Formula; Symmetry; Method; Result
orthorhombic InSc₅; Cmmm; DFT (r2SCAN); "scandium 3d density of states at the Fermi energy per eV per scandium atom 0.59; indium 5s density of states at the Fermi energy per eV per indium atom 0.006; indium 5p density of states at the Fermi energy per eV per indium atom 0.14"
rhombohedral InZnAg₂Ca₄; R3̄m; DFT (r2SCAN); "calcium 3d density of states at the Fermi energy per eV per calcium atom 0.48; silver 4d density of states at the Fermi energy per eV per silver atom 0.037; zinc 3d density of states at the Fermi energy per eV per zinc atom 0.003; indium 5s density of states at the Fermi energy per eV per indium atom 0.028; indium 5p density of states at the Fermi energy per eV per indium atom 0.46"